Calculated properties

| formula | symmetry | system | functional | remark | result |
|---|---|---|---|---|---|
| Ir5Pt | P4/mmm | - | DFT-PBEsol | - | D(E) averaged from about 0.2 eV below to about 0.2 eV above EF 1.003 states/eV per atom |
| Li8MnO6 | R-3 | - | r2SCAN+U | - | energy above the convex hull 30 meV/atom; density 2.88 g/cm³ |
| Sc3O2Se2 | C2/m | - | DFT-r2SCAN | - | Sc 3d partial density of states at the Fermi level per eV per Sc atom 0.98; O 2p partial density of states at the Fermi level per eV per O atom 0.075; Se 4p partial density of states at the Fermi level per eV per Se atom 0.084 |
| CaBi2SnO6 | P-6m2 | - | SevenNet-l3i5 (machine-learned potential) | - | G_Hill 32.72 GPa; Young's modulus E in the Hill approximation 89.32 GPa; C11 164.6 GPa; C12 109.4 GPa; C13 81.64 GPa; C33 133.8 GPa |
| PtSe2/MoS2 heterobilayer | - | - | HSE06 with r2SCAN's spin-orbit shift | - | calculated Eg(MoS2) 2.07 eV; calculated Eg(PtSe2) 1.74 eV |
| Cs2Se3 | Cmc21 | wavelength: 670, thickness: 2000, diameter: 20, bias: 3, gap: HSE06, bands: semilocal, shift: 0.5 | a photodiode's simulation (drift-diffusion from r2SCAN+rVV10 and HSE06, with an input set by hand) | with an input set by hand | quantum efficiency at a wavelength of 670 nm 0.00 %; efficiency-bandwidth product 0.00 GHz |
| La2NiIr3Al4 | P-4m2 | - | DFT-r2SCAN | - | DOS at EF 0.57 per eV per atom |
| ordered RbAuTe0.5Se0.5 | Amm2 | - | r2SCAN+rVV10 | - | energy above the convex hull 22 meV/atom; cohesive energy Ec 3.17 eV per atom; density 6.27 g/cm³; formation energy per atom including spin-orbit coupling -0.737 eV per atom |
| Ga3AsSe3 | Cm | holes | HSE06 with spin–orbit coupling | - | S (300 K, doping 1e+18 cm⁻³) 587 μV/K; S (300 K, doping 1e+19 cm⁻³) 389 μV/K; S (300 K, doping 1e+20 cm⁻³) 194 μV/K; S (300 K, doping 1e+21 cm⁻³) 33 μV/K |
| Sc7GeS5 | Cmcm | - | DFT-r2SCAN | - | stiffness coefficient c11 168 GPa; stiffness coefficient c12 75.7 GPa; stiffness coefficient c13 57.6 GPa; stiffness coefficient c22 150 GPa; stiffness coefficient c23 70.0 GPa; stiffness coefficient c33 175 GPa |
| ordered Ru2CS0.5Se0.5 | P-6m2 | - | r2SCAN+SOC | - | enthalpy of formation 0.27 eV per atom |
| EuMnO3 | Pnma | - | r2SCAN+U | - | stiffness coefficient c44 96.8 GPa; stiffness coefficient c55 65.4 GPa; stiffness coefficient c66 106 GPa |
| Pb2MnPuO6 | C2/m | - | r2SCAN+U | - | principal EFG component Vzz at the Pb site -7.92 ×10²¹ V/m²; Pb-site field-gradient asymmetry parameter 0.45; principal EFG component Vzz at the Mn site 2.82 ×10²¹ V/m²; Mn-site field-gradient asymmetry parameter 0.17; absolute value of the nuclear quadrupole coupling constant of manganese 22.5 MHz; max. NQR freq. (Mn) 6.71 MHz |
| BaLa2O4 | Cmcm | - | DFT-r2SCAN | - | shear modulus 35 GPa; elastic modulus 95 GPa |
| ZrNiCuAl | P63mc | - | DFT-r2SCAN | - | principal EFG component Vzz at the Zr site -5.84 ×10²¹ V/m²; Zr-site field-gradient asymmetry parameter 0.00; absolute value of the nuclear quadrupole coupling constant of zirconium 24.9 MHz; max. NQR freq. (Zr) 7.46 MHz; principal EFG component Vzz at the Ni site 0.72 ×10²¹ V/m²; Ni-site field-gradient asymmetry parameter 0.00 |
| Ba2Au2In | C2/c | - | DFT-r2SCAN | - | imaginary dielectric function ε2 (interband only) at 0.5 eV 67; imaginary dielectric function ε2 (interband only) at 0.75 eV 44; imaginary dielectric function ε2 (interband only) at 1 eV 36; imaginary dielectric function ε2 (interband only) at 1.25 eV 27; imaginary dielectric function ε2 (interband only) at 1.5 eV 22; imaginary dielectric function ε2 (interband only) at 2 eV 13 |
| Sc3MnPd12 | P4/mmm | - | DFT-r2SCAN | - | shear modulus 56.8 GPa; elastic modulus 152 GPa; Poisson ratio (ν) 0.34; density 9.83 g/cm³; bulk modulus B 159 GPa; A^U 1.5 |
| PbZrO4 | P-421m | - | r2SCAN+rVV10 | - | largest longitudinal-mode acousto-optic figure of merit 2.87 10⁻¹⁵ s³/kg; max. Brillouin FOM (n⁷p²/ρv) 256.4 10⁻⁹ m² s/kg; orientation-averaged dn/dp -1.46 10⁻³ per GPa; largest stress-optical coefficient 3.15 per TPa |
| Y2ScN3 | P-3m1 | - | DFT-r2SCAN | - | net spin moment 0.00 μB/atom |
| ordered SrMgSi0.25Ge0.75 | Pm | - | DFT-r2SCAN | - | volume per atom 25.7 Å3/atom |
| RhIrZn2 | Cm | - | DFT-r2SCAN | - | bulk resistivity times mean free path along the axis where the product is largest 25.4 ×10⁻¹⁶ Ω m² |
| Ca4Zn3Ge | R-3m | - | DFT-r2SCAN | - | unscreened free-carrier plasma energy ħω_p 4.74 eV; minimum principal-axis bare plasma energy ħω_p,min 4.57 eV; lowest volume plasmon energy Ep 12.07 eV; LSPR quality factor −ε′/ε″ (λ = 633 nm) 0.44; αs (opaque sample) 36 %; visible light transmittance of a 10 nm film 34 % |
| NbNi15Cu4 | P4/mmm | - | DFT-r2SCAN | - | DOS at EF 0.74 per eV per atom |
| BaMnSe2 | P21/c | - | DFT-HSE06 | - | calculated smallest valence-to-conduction band separation at the same k-point 3.03 eV |
| ordered Na0.75Li0.25TlBr2 | R-3m | - | r2SCAN+rVV10 | - | volume per atom 29.7 Å3/atom |
| Y2Pd2Au | P4/mbm | - | DFT-r2SCAN | - | volume per atom 21.1 Å3/atom |
| VPdS2 | P-6m2 | - | PET-OMat-S (machine-learned potential) | - | volume per atom 16.1 Å3/atom |
| Ti2FePtSb2 | I-42d | - | r2SCAN with spin–orbit coupling | The undoped crystal's own electrons and holes change the coefficient by 10 μV/K or more up to 10¹⁹ per cm³ at 900 K, and the second set's often at heavier doping and lower temperature too. Those values hang on the gap, and on giving electrons and holes the same relaxation time. HSE06 gives these bands a gap of 1.55 eV | intrinsic conductivity per unit relaxation time (σ/τ) at T = 600 K 0.00070 ×10¹⁸ per Ω m s; intrinsic conductivity per unit relaxation time (σ/τ) at T = 900 K 0.033 ×10¹⁸ per Ω m s |
| ordered CdSn0.5Si0.5O3 | R3 | gallium replacing tin, 1 in every 4 substituted | DFT-r2SCAN | - | total spin moment ms of the cell 1 Bohr magnetons; largest on-site spin moment 0.109 Bohr magnetons |
| MgAuCu2 | I-4m2 | - | rSCAN | - | D(E) averaged from about 0.2 eV below to about 0.2 eV above EF 0.285 states/eV per atom; average vF 11.49 10⁵ m/s |
| RbPbPS4 | P212121 | - | DFT-r2SCAN | - | refractive index for light polarized along the a axis 2.347; refractive index for polarisation parallel to the b-axis 2.271; refractive index for light polarized along the c axis 2.010 |
| LaAgIn5 | P4/mmm | - | r2SCAN+rVV10 | - | net spin moment 0.00 μB/atom |